| crystal | space group | case | functional | remark | result |
|---|---|---|---|---|---|
| F6 Sc1 V1 | Fm-3m | - | r²SCAN+U | has imaginary modes | wavenumber of the most imaginary phonon mode -36 cm-1; upper limit of the phonon spectrum 689 cm-1; frequency of the uppermost LO branch as q → 0 689 cm-1 |
| Co5 Mo1 | P-62m | - | PET-OMat-S (machine-learned potential) | - | K_0 184 GPa |
| Ge2 O6 Ti1 | P-31m | - | PBEsol | - | harmonic average of the effective mass of holes over crystal directions 1.026 m₀; G_H 138.2 GPa; Young's modulus (Voigt–Reuss–Hill average) 346.6 GPa; elastic constant C11 431.4 GPa; elastic constant C12 170.1 GPa |
| Be1 Ga2 S4 | I-42m | - | r2SCAN | - | E(VB) − E(VB−1) 0.00 eV |
| LiCaAs | P4/nmm | - | r2SCAN | doubtful | harmonic average of the effective mass of holes over crystal directions 2.369 m₀ |
| Ga0.5Fe1.5O3 | R-3c | random substitutional alloy | r²SCAN+U | - | formation energy per atom -1.80 eV atom⁻¹ |
| RuAl2 | I4/mmm | -1.5% uniaxial strain along [110] | PBEsol | - | wavenumber of the lowest-lying optical phonon at the Brillouin zone centre (negative if imaginary) 253.8 cm-1 |
| Na1 Sb1 Se2 | R-3m | -1.5% biaxial strain in the (11-20) plane | HSE06 | - | wavenumber of the lowest-lying optical phonon at the Brillouin zone centre (negative if imaginary) 24.59 cm-1 |
| LiCuNpS3 | Cmcm | - | r2SCAN | - | electron effective mass along a 3.1 m₀; electron mass parallel to the b-axis 13 m₀ |
| O4 Ti1 Zn2(001) surface | Imma | terminated by Ti2O4 over Zn, from the bulk band edges | r2SCAN | - | surface EA 4.39 eV |
| MgAg6Bi | P-6m2 | Cd substituting for Ag (site 2 of 2), 1 in 18 | r²SCAN-L | doubtful: it includes the strain energy of another functional's geometry | substitution energy E_sub -0.06 eV |
| Cl1 Fe1 Na1 O6 | P312 | - | PBEsol+U+SOC | - | net magnetization 0.22 Bohr magnetons per atom |
| Br1 La2 S5 Sb1 | Pnma | - | r2SCAN | - | main component V_zz of the EFG tensor at Sb -28.0 ×10²¹ V/m²; antimony electric field gradient (EFG) asymmetry parameter 0.77; size of the Sb NMR quadrupolar coupling C_Q 368 MHz; highest nuclear quadrupole resonance frequency of antimony 101 MHz; main component V_zz of the EFG tensor at Br -1.68 ×10²¹ V/m²; bromine electric field gradient (EFG) asymmetry parameter 0.71 |
| Au2 Mg1 Sn1 | Cmcm | - | r2SCAN | - | absorptive part of the interband relative permittivity at 3 eV 6.8; absorptive part of the interband relative permittivity at 5 eV 3.4 |
| Al2 Ca3 Sb4 | C2/c | - | r²SCAN+rVV10 | - | hull distance 18 meV/atom; atomization energy per atom 3.64 eV atom⁻¹; volumetric mass density 4.16 g/cm^3; E_form (SOC) -0.827 eV atom⁻¹ |
| Ca2AlO3F | P4/nmm | - | r²SCAN shifted to the HSE06 gap | - | direct-transition absorption onset at α = 1 × 10⁴ cm⁻¹ 6.46 eV; calculated absorption onset energy minus bandgap 1.03 eV; direct-transition absorption onset at α = 10 × 10⁴ cm⁻¹ 7.29 eV; coefficient of direct absorption for 589 nm light 0.00 per μm; η_max of an ideal 0.5 μm thick solar cell (direct transitions only) 0.0 % |
| B5 Be6 Ca3 F1 O16 | P63/m | - | r2SCAN | - | shortest B–O bond length 1.38 Å; shortest Be–O bond length 1.60 Å; shortest Ca–F bond length 2.22 Å |
| Cd1 Fe8 Mg3 | R3m | - | r2SCAN | - | formation energy per atom 0.17 eV atom⁻¹ |
| Mo1 S2 | Pa-3 | at 2 GPa | PBEsol+DMFT | - | largest long-lived d-shell local moment in the paramagnetic state 1.555 μ_B; largest instantaneous d-shell magnetic moment 2.250 μ_B |
| Al1 Hf1 N1 Ti2 | Cmcm | - | r2SCAN | - | net magnetization 0.00 Bohr magnetons per atom |
| CuPd(110) bonded to Mo2N(100) | - | - | r²SCAN+rVV10 | - | W_sep 3.34 J/m²; work of adhesion (lesser of the work of separation and twice the metal surface energy) 3.34 J/m²; wetting angle θ 44 degrees; equilibrium interface separation d_eq 2.21 Å |
| Ag1 Pd2 Sr2 | C2/c | - | r2SCAN | - | energy width ΔE of the hyperbolic window 0.00 eV; interband ε_2 averaged over 800–2500 nm 25 |
| Ge4 Ru3 | C2/m | - | MACE-MPA-0 (machine-learned potential) | - | wavenumber of the lowest-lying optical phonon at the Brillouin zone centre (negative if imaginary) 70.77 cm-1 |
| Al1 Au1 Tb1 | Pnma | - | r2SCAN | - | average partial charge on terbium by Bader partitioning 1.59 e; average partial charge on gold by Bader partitioning -2.79 e; average partial charge on aluminum by Bader partitioning 1.19 e |
| CuAu3(110)/Si3Ge(112) [diamond structure (110)] | - | - | r²SCAN+rVV10 | this method failed a lab check: work of separation | W_sep 2.72 J/m² |
| LaCuO3 | Ama2 | - | r2SCAN | signs depend on the cell's orientation | d31 (SHG) -68.5 pm/V; d33 (SHG) -37.3 pm/V; d32 (SHG) -10.2 pm/V |
| Au2 Ba1 S1 Se3 Si1 | P1 | free holes | HSE06+SOC | - | S (600 K, doping 1e+18 cm⁻³) 490 μV K⁻¹; S (600 K, doping 1e+19 cm⁻³) 294 μV K⁻¹; S (600 K, doping 1e+20 cm⁻³) 119 μV K⁻¹ |
| KCO2H | Cmcm | +1% biaxial strain in the (100) plane | PET-OMat-S (machine-learned potential) | - | strain energy per atom 0.313 meV/atom; half-trace of the in-plane stress tensor (compression negative) 0.326 GPa |
| Sc4CoGe8 | Pmm2 | - | r2SCAN | - | ε′(633 nm) 1.7; ε_2 at 633 nm 20 |
| C3 Hf2 Zr2(001) surface | C2/m | terminated by Hf over C | r2SCAN | - | isotropic part of the surface stress tensor (positive for tension) 1.4 N/m |
| Cr1 Ge1 O6 Rh1 | P42nm | at 300 K | r²SCAN+U | - | upper cut-off frequency enclosing 50% of the integrated spectral thermal conductivity κ(ω) 102 cm-1; upper cut-off frequency enclosing 90% of the integrated spectral thermal conductivity κ(ω) 209 cm-1 |
| SrBi2Ta2O9 | Cmc21 | - | r2SCAN | - | powder d_eff 1.80 pm/V; maximum SHG coefficient d for parallel pump and harmonic polarizations 3.44 pm/V; Miller δ 0.041 pm/V |